At the LAK level, SbSeO in I4/mmm, tetragonal shows a V/N of 20.1 A^3/atom.